We ran DFT-r2SCAN on Cs2RhO2 in Immm, #71 (remark: the magnetic order is undecided) and found that its total moment μ_tot is 1.0 μB per formula unit.